Calculated properties

Q: What does r2SCAN+rVV10 with HSE06 band edges give for Pm-3m RuAl(100)/P-42_1m BaTe3(100) (remark: this method failed a lab check: a barrier's change between two metals on one substrate)?
A: The electron barrier is 0.857 eV and the hole barrier is 0.525 eV.

Task: estimate the r²SCAN result for monoclinic YTm2Na3O6 in C2/m.
Answer: field gradient Vzz (Y) 7.74 ×10²¹ V/m² and field gradient's asymmetry (Y) 0.03

Task: estimate the r²SCAN result for tetragonal IrMoNb2 in P4/mmm.
Answer: resistivity times mean free path along worst axis 10.0 ×10⁻¹⁶ Ω m²

Q: What does r²SCAN give for a (20-21)-oriented surface of hexagonal Al3La in P6_3/mmc (remark: perhaps lowered by a distortion)?
A: The surface energy is 1.06 J/m².

Task: estimate the r²SCAN result for Sc4BN5 in C2.
Answer: energy of formation -1.93 eV per atom

Task: estimate the r²SCAN result for orthorhombic V3Zr2Ge4 in Pnma.
Answer: states at the Fermi level per eV per atom of its element (Zr 4d) 0.38, states at the Fermi level per eV per atom of its element (V 3d) 0.79, states at the Fermi level per eV per atom of its element (Ge 4s) 0.005 and states at the Fermi level per eV per atom of its element (Ge 4p) 0.078

Task: estimate the r²SCAN result for Ba2AuSn3 in Fmmm.
Answer: computed band gap with spin-orbit coupling 0.00 eV

Q: What does r²SCAN give for W2MnFe3 in P63/mmc?
A: The interband ε2 (3 eV) is 22 and the interband ε2 (5 eV) is 13.

Task: estimate the r2SCAN+U shifted to the HSE06 gap result for triclinic Fe2MgBa2B2P4O18 in P1.
Answer: refractive index at 589 nm (at 48° from c) 1.69, refractive index at 589 nm (at 35° from b) 1.71 and refractive index at 589 nm (at 32° from a) 1.71

Task: estimate the r2SCAN+D4 result for orthorhombic MnTbO3 (remark: in its own antiferromagnetic order; 4f moments left out).
Answer: net moment 0.00 μB per atom

Task: estimate the r2SCAN+rVV10 with HSE06 band edges result for scandium on the hafnium site (Sc_Hf) in monoclinic HfI4 in C2/c (in the growth that favours it most) (remark: further charges may be stable).
Answer: formation energy with Fermi level in mid gap 1.14 eV

Q: What does HSE give for rhombohedral DyTlS2 in R-3m (remark: 4f levels left out)?
A: The computed least direct gap is 3.20 eV and the computed band gap with spin-orbit coupling is 1.93 eV.

Q: What does HSE give for cubic GeHfO3 in Pm-3m (at 9 GPa)?
A: The lattice constant a is 4.015 Å, the density is 7.676 g/cm³, the mean distance to the nearest neighbour is 2.174 Å, the shortest distance from Ge to its first shell of neighbours is 2.839 Å, the longest distance from Ge to its first shell of neighbours is 2.839 Å and the change in volume is -4.415 %.

Q: What does DFT-LDA give for brookite TiO2 in Pbca (+1.5% uniaxial strain along [100])?
A: The hole mass (harmonic mean over directions) is 1.499 m_e.
Experimentally, unstrained TiO2 (anatase, I41/amd) has a hole mass of 0.8 m_e (298 K).

Task: estimate the r2SCAN+rVV10 result for Cu(001) on Al-ended Ti3AlC2(0001) (312 MAX structure).
Answer: work of separation 3.41 J/m², work of adhesion (at most twice the metal's surface energy) 3.41 J/m², contact angle 47 degrees and spacing 1.86 Å

Q: What does Boltzmann equation in r2SCAN give for tetragonal BeZnO2 in I-42d?
A: The share of the lattice thermal conductivity that is tunnelling between modes at 300 K by the Boltzmann equation in r2SCAN is 1.14 %, the ratio of the best direction's lattice thermal conductivity to the worst's at 300 K by the Boltzmann equation in r2SCAN is 1.20, the lattice thermal conductivity in its worst direction at 300 K by the Boltzmann equation in r2SCAN is 23.44 W/(m K), the mean width of the phonons, as a share of their frequency, at 300 K by the Boltzmann equation in r2SCAN is 0.89 % and the mean lattice thermal conductivity in r2SCAN at 300 K is 26.6 W/(m K).

Q: What does HSE give for InNb2C MAX phase in P6_3/mmc?
A: The energy of formation is -0.58 eV per atom.

Q: What does r²SCAN give for tetragonal CoMn2 in I4/mmm?
A: The states at the Fermi level is 0.15 per eV per atom.

Task: estimate the r2SCAN+U result for rhombohedral Ru2CuCsO8 in R-3.
Answer: states at the Fermi level 0.34 per eV per atom

Task: estimate the r²SCAN result for ZrNi4In in F-43m.
Answer: permittivity at 633 nm (ε1) -2.0 and permittivity at 633 nm (ε2) 16

Task: estimate the HSE result for Zr4Ni5Pt3Sn4 in P-43m (remark: doubtful: it includes the strain energy of another functional's geometry).
Answer: energy of formation -0.73 eV per atom

Q: What does r²SCAN give for PtZn2 in Cmcm?
A: The unscreened plasma energy of free electrons is 6.94 eV, the least unscreened plasma energy over polarisations is 5.56 eV, the lowest plasmon is 15.32 eV, the plasmonic quality −ε1/ε2 at 633 nm is 0.70 and the sunlight absorbed by an opaque piece is 34 %.

Q: What does r2SCAN+rVV10 give for a film of R-3 CaSnF6(01-12) on R-3m B6As(01-12)?
A: The work of separation is 2.96 J/m², the shortest distance across is 1.40 Å and the interface dipole is 0.204 eV.

Q: What does GAM give for Fe5GaIn2 in P4/mmm?
A: The net moment is 1.64 μB per atom.

Q: What does revPBE give for hP12-WB2?
A: The elastic constant C33 is 664 GPa, the elastic constant C44 is 220 GPa and the elastic constant C66 is 218 GPa.

Q: What does r2SCAN with HSE06 band edges give for Rh2Ge/GaN(10-10) (remark: this method failed its lab check)?
A: The electron barrier is 1.43 eV and the hole barrier is 1.72 eV.

Q: What does r²SCAN give for rhombohedral Mg3YCs2F12 in R-3m?
A: The electrons per atom (filled shells, Cs 5p) is 6.0, the band centre from the Fermi level (filled shells, Cs 5p) is -4.51 eV, the electrons per atom (filled shells, Y 4d) is 1.0, the band centre from the Fermi level (filled shells, Y 4d) is -1.90 eV, the electrons per atom (filled shells, F 2p) is 5.7 and the band centre from the Fermi level (filled shells, F 2p) is -1.22 eV.

Q: What does HSE give for triclinic Fe2NaI2Br6 in P-1?
A: The computed band gap is 1.16 eV.

Q: What does r²SCAN give for CaMgAg6 in Pmm2?
A: The elastic constant (C11) is 129 GPa, the elastic constant (C12) is 57.3 GPa, the elastic constant (C13) is 54.3 GPa, the elastic constant (C22) is 87.2 GPa, the elastic constant (C23) is 53.1 GPa and the elastic constant (C33) is 96.8 GPa.

Q: What does r2SCAN+SOC give for ruthenium on the antimony site (Ru_Sb) in permingeatite (Cu3SbSe4) (1 in 4)?
A: The density of states within about 0.4 eV of the Fermi level is 0.373 states/eV per atom.

Task: estimate the optB86b-vdW result for tetragonal Ga2Co2Ir2FeHf in P-4m2.
Answer: net moment 0.48 μB per atom

Q: What does r2SCAN+U give for monoclinic Fe4YLa3O12 in Pm (at 300 K)?
A: The lattice thermal conductivity within one 100 nm grain (a) is 3.0 W/(m K), the lattice thermal conductivity within one 100 nm grain (b) is 3.0 W/(m K) and the lattice thermal conductivity within one 100 nm grain (c) is 2.7 W/(m K).